DFT results

* rock-salt ScSb: r²SCAN conventional cell volume (Z = 4) 204.3 Å³
* fcc Pb: MEAM (force field) cell volume V 121.3 Å³, number of atoms in the cell 4
* Mo3Cr3Ge2 (R32, rhombohedral): r²SCAN volume of the conventional unit cell (hexagonal axes) 323.6 Å³, number of formula units Z 3
* Zn2Hg2STe3 (P3m1): HSE cell volume 237.5 Å³, number of formula units Z 1, volume per atom 29.68 Å³
* Ni2Th7O12 (P-3m1, trigonal): r²SCAN unit cell volume 320.2 Å³, number of atoms in the cell 21
* B2 YZn (Pm-3m, cubic): MACE-MPA-0 (machine-learned potential) unit-cell volume (Z = 1) 45.73 Å³
* Co3PtSi8 (C2/m, monoclinic): r²SCAN unit-cell volume 318.0 Å³, number of atoms in the cell 24
* TiMn6Al5 (Immm, orthorhombic): r²SCAN cell volume V (Z = 2) 308.6 Å³
* PdBiSe (P213): PET-OMAD-S (machine-learned potential) volume of the conventional unit cell 264.5 Å³, number of atoms in the cell 12
* BaTaP2 (R-3m, rhombohedral): OFR2 unit cell volume (hexagonal axes) 262.9 Å³, number of formula units Z 3
* Hf2ZrTiWN5 (Imm2, orthorhombic): GGA-PBEsol unit cell volume 214.9 Å³, number of atoms in the cell 20, volume per atom 10.74 Å³
* SrAgAuSiTe3Se (P1, triclinic): r²SCAN cell volume V 242.9 Å³, number of formula units Z 1, volume per atom 30.36 Å³
* Ba4Cu (Fdd2, orthorhombic): MACE-MPA-0 (machine-learned potential) volume of the unit cell (40 atoms) 2187 Å³
* NbVCN (P3m1): GGA-PBEsol volume of the conventional unit cell 39.43 Å³, number of formula units Z 1
* InGaB3N5 (Cm, monoclinic): r²SCAN volume of the conventional unit cell (Z = 2) 167.6 Å³
* Zn2Si2P3As (C2): GGA-PBEsol cell volume 308.9 Å³, number of formula units Z 2